## Sr₂RhTaO₆ [#87], substitutional F on the O site, 8h site at (0.22, 0.29, 0)
HSE06 results
remark: further charges may be stable
(+1/0) thermodynamic transition level above the valence band edge: 2.16 eV
(+1/0) thermodynamic transition level below the conduction band edge: 0.86 eV

## Ca2Mg2GeSi [P4mm], Li on Ca's site, site 1b at 0.5 0.5 0.31
HSE06 results
(0/-1) thermodynamic transition level above the valence band edge: 0.01 eV
(0/-1) thermodynamic transition level below the conduction band edge: 0.48 eV

## AgIn3P2Te2 [P-4m2], Sr on Ag's site
r2SCAN+rVV10 with HSE06 band edges results
(+1/0) thermodynamic transition level above the valence band edge: 0.72 eV
(+1/0) thermodynamic transition level below the conduction band edge: 0.01 eV

## AlTaO₄ [#12], substitutional Mg on the Al site
r2SCAN with HSE06 band edges results
(0/-1) thermodynamic transition level above the valence band edge: 1.23 eV
(0/-1) thermodynamic transition level below the conduction band edge: 4.51 eV

## CaGe2O5 [Pbam], interstitial H
HSE06 results
(+1/-1) thermodynamic transition level above the valence band edge: 4.09 eV
(+1/-1) thermodynamic transition level below the conduction band edge: 0.79 eV

## Ta2PdS6 [C2/m], P on S's site, site 4i at 0.01 0 0.24
HSE06 results
(0/-1) thermodynamic transition level above the valence band edge: 0.01 eV
(0/-1) thermodynamic transition level below the conduction band edge: 0.29 eV

## YAuS₂ [#166], S monovacancy
DD-RSH-CAM results
(+2/0) thermodynamic transition level above the valence band edge: 1.03 eV
(+2/0) thermodynamic transition level below the conduction band edge: 2.35 eV

## α-quartz SiO₂ [#154], substitutional F on the O site complexed with substitutional Mg on the Si site
PBE0 results
(0/-1) thermodynamic transition level above the valence band edge: 2.33 eV